crystal, symmetry, theory, remark, result
intermetallic InSn₃, "Fm-3m, no. 225", r²SCAN, "doubtful: the k-mesh, or the interpolation on it, may be too coarse", unit-cell volume 436.0 Å³; number of atoms in the cell 16
intermetallic CoPt₂Pd, "P4/mmm, no. 123", MACE-MPA-0 (machine-learned potential), -, unit-cell volume (4 atoms) 58.14 Å³
intermetallic Zr₃V₄Fe₂, "P-1, no. 2", GGA-PBEsol, -, unit-cell volume 272.2 Å³; number of formula units Z 2; volume per atom 15.12 Å³
magnesium antimonate, "P4₂/mnm, no. 136", r²SCAN, -, unit-cell volume (Z = 2) 201.8 Å³
Ga₃P₂As, "Imm2, no. 44", LDA, -, unit-cell volume (Z = 2) 249.4 Å³
hafnium aluminum carbide (Hf₂AlC), "R3m, no. 160", HSE12, -, unit-cell volume (hexagonal axes) 199.3 Å³; number of formula units Z 3
cadmium indium gallium oxide (CdInGaO₄), "R3m, no. 160", GGA-PBEsol, -, "unit-cell volume (hexagonal axes, 21 atoms) 267.2 Å³; volume per atom 12.72 Å³"
intermetallic TaW₇, "Immm, no. 71", GAM, -, unit-cell volume 258.4 Å³; number of atoms in the cell 16
Zn₄TeSe₃, "P-43m, no. 215", r²SCAN, -, unit-cell volume (8 atoms) 193.4 Å³; volume per atom 24.17 Å³
sodium niobium oxide (Na₃NbO₈), "I-42m, no. 121", SevenNet-0 (machine-learned potential), -, unit-cell volume 322.9 Å³; number of atoms in the cell 24
lithium orthoplumbate, "P-43m, no. 215", r²SCAN, -, unit-cell volume (Z = 1) 96.03 Å³; volume per atom 10.67 Å³
Ti2V7Ag3Cd4, P4/mmm, GGA-PBEsol, -, unit-cell volume 251.7 Å³; number of formula units Z 1; volume per atom 15.73 Å³
intermetallic FeNiPt₆, "I4/mmm, no. 139", r²SCAN, -, unit-cell volume 231.1 Å³; number of formula units Z 2
barium thorium fluoride (BaThF₆), "P-6m2, no. 187", r²SCAN, -, unit-cell volume 120.2 Å³; number of atoms in the cell 8
lead cadmium telluride (Pb₆CdTe₇), "I4/mmm, no. 139", LC-ωPBE, -, unit-cell volume 923.6 Å³; number of atoms in the cell 28
thorium palladium germanide (ThPd₂Ge₂), "I4/mmm, no. 139", r²SCAN, -, unit-cell volume 189.4 Å³; number of atoms in the cell 10; volume per atom 18.94 Å³